| formula | space group | system | theory | remark | result | lab value |
|---|---|---|---|---|---|---|
| pyrochlore Lu₂V₂O₇ | #227 | - | r2SCAN+U, with HSE06's ε∞ | - | static dielectric constant κ 150.4 | - |
| intermetallic V₄Al | #69 | lattice parameters set to Nb₄Al values | LDA | - | electronic density of states near the Fermi level (within about 0.2 eV) 1.736 states/eV per atom | - |
| inverse Heusler Fe₂CoGa | - | - | r²SCAN | - | average atomic basin volume of iron from Bader analysis 11.4 Å3; average atomic basin volume of cobalt from Bader analysis 12.0 Å3; average atomic basin volume of gallium from Bader analysis 12.2 Å3 | - |
| TaRh3Zn2 | P4/mmm | - | r²SCAN | - | interband ε_2 averaged over 800–2500 nm 39 | - |
| I4/mmm Li2CN2(213) on P-3m1 La2O3(0001) | - | - | r2SCAN+rVV10 | - | separation work 0.729 J/m^2; minimum interfacial distance 1.87 angstrom; interface dipole (ID) 0.379 eV | - |
| AgCu2I4 | P-42m | -2.4% biaxial strain in the (001) plane | GFN1-xTB (tight binding) | - | min. optical phonon freq. at Γ (imag. as negative) 49.86 cm^-1 | - |
| Hf₀.₈Sc₀.₂O₁.₃₈N₀.₃₅ gate dielectric on GaN | - | - | dielectric-dependent PBE0 | a learned potential made the glass | calculated gate dielectric bandgap 4.630 eV | - |
| hexagonal zinc selenide | - | - | r²SCAN | - | E_form -0.85 eV/atom | ZnSe (F-43m): formation enthalpy -163 kJ/mol |